DFT-r2SCAN run on Cu5ZnP (P4/mmm, tetragonal) finished: absorption cross section per unit volume of a small sphere in water from 400 to 700 nm = 24 μm²/μm³, absorption cross section per unit volume of a small sphere in water from 700 to 1350 nm = 4.2 μm²/μm³
r2SCAN+rVV10 with HSE06 band edges run on zirconia(100) (P42/nmc)/calcium hydride chloride (001) (P4/nmm) heterojunction finished: ΔE_v (ZrO2 relative to CaHCl) = 0.0252 eV, ΔE_c (ZrO2 relative to CaHCl) = 0.796 eV
DFT-r2SCAN run on Ac2IrHg (R-3m, rhombohedral), 193Ir Mössbauer spectrum finished: Ir Mössbauer shift δ (w.r.t. Ir metal) = 3.15 mm/s
r2SCAN+rVV10 run on Pna21 BeSiN2(010) on P63mc AlN(10-10) finished: W_sep = 2.61 J m⁻², shortest interfacial contact distance = 1.81 Å, interface dipole (ID) = 0.873 eV
r2SCAN+rVV10 run on RbSb2 (C2/m, monoclinic), at 300 K finished: median heat-carrier speed in the least thermally conductive direction = 0.87 km s⁻¹, median lifetime of heat-carrying phonons along the direction of lowest thermal conductivity = 7.7 ps
DFT-r2SCAN run on Sm2Cu3As3 (Pnma, orthorhombic) finished: average QTAIM atomic volume of Sm = 18.2 Å^3, average QTAIM atomic volume of Cu = 13.7 Å^3, average QTAIM atomic volume of As = 24.1 Å^3
GLLB-SC run on orthorhombic strontium dihydride finished: calculated electronic band gap = 6.24 eV
DFT-r2SCAN run on CaAl2O4 (calcium monoaluminate) (Cmcm, orthorhombic), (130)-oriented surface (remark: on (130), C next to Al, H to Al and O) finished: energy barrier for dissociating gaseous CH4 on the surface (r²SCAN) = 0.91 eV, energy barrier for CH4 dissociation from the molecularly adsorbed state (r²SCAN) = 1.05 eV, energy of the CH4 dissociation transition state with the r2SCAN functional = 0.91 eV
DFT-r2SCAN run on LaAlSi (I41md, tetragonal) finished: 11 component of the elastic stiffness tensor in Voigt notation = 128 GPa, 12 component of the elastic stiffness tensor in Voigt notation = 50.8 GPa, 13 component of the elastic stiffness tensor in Voigt notation = 50.4 GPa, 33 component of the elastic stiffness tensor in Voigt notation = 188 GPa, 44 component of the elastic stiffness tensor in Voigt notation = 65.7 GPa, 66 component of the elastic stiffness tensor in Voigt notation = 73.3 GPa
r2SCAN with spin–orbit coupling run on CdSnGeAsP (P1, triclinic), hole carriers (remark: The undoped crystal's own electrons and holes change the coefficient by 10 μV/K or more up to 10²⁰ per cm³ at 300 K, up to 10²⁰ at 600 K and up to 10²⁰ at 900 K, and the second set's often at heavier doping and lower temperature too. Those values, of which some even have their sign reversed, hang on the overlap, and on giving electrons and holes the same relaxation time. r2SCAN can close a real gap. HSE06 gives these bands a gap of 0.04 eV) finished: peak τ-scaled power factor σS²/τ at 900 K under the constraint abs(S) ≥ 100 μV K⁻¹ = 39 ×10¹⁰ W/(m K² s)
DFT-r2SCAN run on KBC4N4 (I41/a, tetragonal) finished: average QTAIM atomic volume of K = 21.6 Å^3, average QTAIM atomic volume of B = 1.9 Å^3, average QTAIM atomic volume of C = 11.5 Å^3, average QTAIM atomic volume of N = 22.7 Å^3
DFT-r2SCAN run on Sc2ZnSi2 (C2/m) finished: mean Bader effective charge Q_B of Sc = 1.47 e, mean Bader effective charge Q_B of Zn = -0.37 e, mean Bader effective charge Q_B of Si = -1.28 e